DFT results

Within r2SCAN+U, U4PbO12 in C2/m, No. 12 is found to have a magnetic moment of 0.00 μB per formula unit. Within DFT (r2SCAN), CrRbH2O in Cmcm, No. 63 is found to have a net magnetic moment of 0.00 μB per formula unit. Within DFT (PBEsol), K5As4 in P2_1/c, No. 14 is found to have a total magnetic moment of 0.00 μB/formula unit. Within DFT (r2SCAN), RbSbBr2F2 in P21/m is found to have a total magnetic moment of 0.00 μB/formula unit. Within DFT (r2SCAN), FeGa4Al in I4/mcm is found to have a magnetic moment of 1.67 μB per formula unit. Within DFT (r2SCAN), PtPd2Ni2 in Immm, No. 71 is found to have a net magnetic moment of 2.79 μB/formula unit. Within DFT (r2SCAN), Sr3Ca3RhPd2 in P-62m is found to have a magnetic moment per formula unit of 0.00 μB. Within optB88-vdW, CdGdCsSe3 in Cmcm, No. 63 (remark: in its own antiferromagnetic order) is found to have a net magnetic moment per f.u. of 0.00 Bohr magnetons. RuCo3Si4 in R3 was studied in DFT (PBEsol) (remark: other calculations of this phase find no net moment), where its net moment equals 0.84 μB/formula unit. Cu4ZrMg in F-43m, No. 216 was studied in DFT-LDA, where its total spin moment equals 0.00 μB per formula unit. CsNaTl2Be2F8 in P3m1 was studied in hybrid DFT (HSE06), where its total magnetic moment per formula unit equals 0.00 μB. PtBa3C2 in R-3, No. 148 was studied in hybrid DFT (HSE06), where its magnetic moment per formula unit equals 0.22 μB. Within r2SCAN+rVV10, RbInSb in C2/m is found to have a net moment per formula unit of 0.00 μB. Within DFT (r2SCAN), MnMoZr2Ge2 in P-4m2, No. 115 is found to have a magnetic moment of 0.00 μB per formula unit. PbSrBa in Pnma, No. 62 was studied in DFT (r2SCAN), where its total spin moment equals 0.00 μB per formula unit. Within DFT (r2SCAN), Hf2GeO2 in P-3m1, No. 164 is found to have a total magnetic moment of 0.00 μB/formula unit. Within r2SCAN+rVV10, ZrCsBrCl6 in C2/m, No. 12 is found to have a net magnetic moment per f.u. of 0.00 Bohr magnetons. MoCu2Br6 in R-3, No. 148 was studied in DFT-LDA, where its total magnetic moment per formula unit equals 2.00 μB. Cr3Al5Mn4O16 in P2, No. 3 was studied in DFT (r2SCAN), where its net magnetic moment equals 1.00 μB per formula unit. Within DFT (PBEsol), CeSi in Pnma, No. 62 is found to have a net magnetic moment of 0.52 μB per formula unit. In2PbO5 in Cmcm, No. 63 was studied in DFT (r2SCAN), where its net moment equals 0.00 μB/formula unit. Within r2SCAN+U, Mo3O5 in P-3c1, No. 165 is found to have a net moment per formula unit of 0.00 μB. MgTl2O2 in R-3m, No. 166 was studied in r2SCAN+rVV10, where its total magnetic moment per formula unit equals 0.00 μB. Within BLYP, normal spinel Ga2MnO4 (remark: not the ground state) is found to have a total spin moment of 5.00 μB per formula unit.